## (010) orthorhombic Fe5Ni surface [No. 65]
r²SCAN results
adsorption energy of F by r2SCAN: -1.36 eV